Computed values

Calculations on TaHf<sub>3</sub>N<sub>2</sub> (Cmcm, no. 63) with r2SCAN meta-GGA yield an absorptive part of the interband relative permittivity at 3 eV of 15 and an absorptive part of the interband relative permittivity at 5 eV of 7.1.

With r²SCAN+rVV10 with HSE06 band edges, we obtain for P<sub>Si</sub> in SmCsSiS<sub>4</sub> (P2<sub>1</sub>2<sub>1</sub>2<sub>1</sub>, no. 19) (in the growth that favours it most) a defect formation energy E^f for a mid-gap Fermi level of 0.25 eV.

With r2SCAN meta-GGA, we obtain for CoZr<sub>6</sub>Ge<sub>2</sub> (P-62m, no. 189) a ρλ product along the least favorable axis of 21.4 ×10⁻¹⁶ Ω m² and a degree of transport spin polarisation of 0.0 %.

With r2SCAN meta-GGA, we obtain for AlCrHf (Imma, no. 74) a hafnium 5d occupation number per atom of 3.0, a centroid of the occupied Hf 5d PDOS (E<sub>F</sub> = 0) of -1.70 eV, a chromium 3d occupation number per atom of 5.0, a centroid of the occupied Cr 3d PDOS (E<sub>F</sub> = 0) of -2.03 eV, an aluminum 3p occupation number per atom of 2.5 and a centroid of the occupied Al 3p PDOS (E<sub>F</sub> = 0) of -2.97 eV.